Simulation summary

Q: What does r2SCAN+rVV10 give for VTe3 [Cmcm]?
A: The conventional cell volume is 403.5 Å³, the number of atoms in the cell is 16 and the volume per atom is 25.22 Å³.

Task: estimate the r2SCAN result for ScMn2Sn [Fm-3m].
Answer: unit cell volume (16 atoms) 282.2 Å³